Calculated properties

Within r2SCAN+U, LiCaWF₈ (I-4) is found to have a mean W spin magnetic moment including the spin polarization it induces of 1 μB. orthorhombic germanium monosulfide (001) grown on cubic cadmium telluride (110) was studied in r2SCAN+rVV10, where its work of interfacial separation equals 0.20 J m⁻², its minimum atom–atom distance between film and substrate equals 2.75 Å and its interfacial dipole energy equals 0.00 eV. VFe₈ (I4/mmm) (+1.5% isotropic strain within the (001) plane) was studied in PBEsol (remark: doubtful), where its unit cell dimension a equals 8.487 Å, its c-axis lattice parameter equals 2.800 Å, its ρ equals 8.196 g/cc, its mean nearest-neighbour distance equals 2.437 Å, its minimum first-shell distance around V equals 2.443 Å and its largest V–ligand distance in the first coordination shell equals 2.443 Å. Cu₃Ag (Cmmm) was studied in r2SCAN, where its mean Bader charge on copper atoms equals 0.05 e and its mean Bader charge on silver atoms equals -0.16 e. Within r2SCAN, GdY₂Rh₂PdTl₃ (Amm2) is found to have a magnetic moment of 0.80 Bohr magnetons per atom. Within HSE06, chalcopyrite copper aluminium ditelluride ((001)-plane biaxial strain: -2.4%, cell clamped out of plane) is found to have a softest optical mode frequency at q = 0 (negative if unstable) of 54.84 cm-1. Within LDA, O substituting for S in TiS (P-6m2) (1 in 18) (remark: doubtful: it includes the strain energy of another functional's geometry) is found to have a substitutional energy of -0.79 eV. tungsten(V) oxide (C2/c) was studied in r2SCAN+U, where its ρ equals 9.02 g/cc and its energy relative to competing phases equals 59 meV per atom. Within PBEsol, Pb₂SnTi₃O₉ (P4/mmm) (under 4 GPa) is found to have a calculated bandgap of 1.20 eV. Within PBEsol, Mo₄SiCN₂ (Pmm2) is found to have a volume per atom of 11.2 A^3/atom. Within HSE06, Ca5N2S2 (C2/m) is found to have a calculated bandgap of 2.42 eV. Within r2SCAN, Na₂PdSe₂ (Cmc2₁) is found to have a maximum phonon frequency at Γ (simulation cell) of 236.7 cm-1.